BiCrO4 [P2/c]
functional: r²SCAN+U+rVV10
transport spin polarisation: 100 %

Cs2CuNi3F12 [R-3m]
functional: r²SCAN+U
transport spin polarisation: 100 %

Th4AmO10 [I4/mmm]
functional: r2SCAN meta-GGA
transport spin polarisation: 100 %

Am2O2(SO4) [C2/c]
functional: r2SCAN meta-GGA
transport spin polarisation: 100 %